Calculated properties

With DFT (PBE), we obtain for orthorhombic NaLaGe2 [Cmcm, orthorhombic] a volume of the conventional unit cell (16 atoms) of 426.9 Å³.

Calculations on triclinic C14H12F12I2N2 [P-1, triclinic] with HSE06+D3(BJ) yield a volume of the conventional unit cell (42 atoms) of 511.2 Å³.

With DFT (PBEsol), we obtain for Ge2C3 [Imma] a volume of the conventional unit cell (20 atoms) of 231.3 Å³ and a volume per atom of 11.56 Å³.

With r2SCAN+rVV10, we obtain for rhombohedral BiInSe3 [R3m, rhombohedral] a volume of the conventional unit cell (hexagonal axes, Z = 3) of 407.7 Å³ and a volume per atom of 27.18 Å³.

Calculations on orthorhombic MgHf2O5 [Cmcm, orthorhombic] with r2SCAN meta-GGA yield a volume of the conventional unit cell (Z = 4) of 422.4 Å³.

With PET-OMat-S+D3(BJ) (machine-learned potential), we obtain for monoclinic RbPt2Se2S [C2/m, monoclinic] a volume of the conventional unit cell of 604.5 Å³, a number of formula units Z of 4 and a volume per atom of 25.19 Å³.

With r2SCAN meta-GGA, we obtain for orthorhombic RbMnFeS3 [C2221, orthorhombic] a volume of the conventional unit cell (24 atoms) of 557.0 Å³ and a volume per atom of 23.21 Å³.

With SevenNet-0 (machine-learned potential), we obtain for rhombohedral H2NbSbO6 [R-3, rhombohedral] a volume of the conventional unit cell (hexagonal axes) of 275.7 Å³ and a number of formula units Z of 3.

With r2SCAN+rVV10, we obtain for rhombohedral ScTi4P5 [R-3m, rhombohedral] a volume of the conventional unit cell (hexagonal axes, 30 atoms) of 479.7 Å³ and a volume per atom of 15.99 Å³.

With r2SCAN+U+rVV10, we obtain for tetragonal Tl3Cu2Br2Cl5 [I4/mmm, tetragonal] a volume of the conventional unit cell (Z = 2) of 596.9 Å³ and a volume per atom of 24.87 Å³.

With r2SCAN+rVV10, we obtain for rhombohedral Hf2CBi2 [R-3m, rhombohedral] a volume of the conventional unit cell (hexagonal axes) of 329.8 Å³ and a number of formula units Z of 3.

With DFT (PBEsol), we obtain for orthorhombic LiBa2Sr2B3N6 [Fmmm, orthorhombic] a volume of the conventional unit cell of 868.1 Å³ and a number of formula units Z of 4.

Calculations on rhombohedral La2FeIr3 [R-3m, rhombohedral] with r2SCAN meta-GGA yield a volume of the conventional unit cell (hexagonal axes, Z = 3) of 338.9 Å³.

With DFT (PBEsol), we obtain for hexagonal ZnS [P63/mmc, hexagonal] a volume of the conventional unit cell of 64.12 Å³, a number of formula units Z of 2 and a volume per atom of 16.03 Å³.

With r2SCAN+SOC, we obtain for monoclinic In2Ga2N3As [Pm, monoclinic] a volume of the conventional unit cell of 126.9 Å³ and a number of formula units Z of 1.

With r2SCAN+rVV10, we obtain for rhombohedral Cr15Ta16O84(SO4) [R3m, rhombohedral] a volume of the conventional unit cell (hexagonal axes) of 5015 Å³ and a number of atoms in the cell of 360.